Computed values

[r2SCAN+rVV10 shifted to the HSE06 gap] BaMnSe3 [C2/c]: calculated absorption onset relative to the band gap = 0.05 eV, lowest photon energy with direct absorption coefficient α_dir ≥ 10 μm⁻¹ = 0.98 eV, α at 589 nm (direct transitions only) = 48 per μm, ideal solar conversion efficiency of a 0.5 micron thick PV cell without phonon-assisted absorption = 1.0 %
[r2SCAN shifted to the HSE06 gap] La2ReO5 [I4/m]: calculated absorption onset relative to the band gap = 0.07 eV, lowest photon energy with direct absorption coefficient α_dir ≥ 10 μm⁻¹ = 3.90 eV, α at 589 nm (direct transitions only) = 0.00 per μm, ideal solar conversion efficiency of a 0.5 micron thick PV cell without phonon-assisted absorption = 13.6 %
[r2SCAN+rVV10 shifted to the HSE06 gap] AlPSe₄ [P4̄2c, no. 112]: calculated absorption onset relative to the band gap = 0.50 eV, lowest photon energy with direct absorption coefficient α_dir ≥ 10 μm⁻¹ = 3.08 eV, α at 589 nm (direct transitions only) = 0.00 per μm, ideal solar conversion efficiency of a 0.5 micron thick PV cell without phonon-assisted absorption = 4.9 %
[r2SCAN+rVV10 shifted to the HSE06 gap] FrMnP [P4/nmm]: calculated absorption onset relative to the band gap = 0.03 eV, lowest photon energy with direct absorption coefficient α_dir ≥ 10 μm⁻¹ = 1.93 eV, α at 589 nm (direct transitions only) = 26 per μm, ideal solar conversion efficiency of a 0.5 micron thick PV cell without phonon-assisted absorption = 31.8 %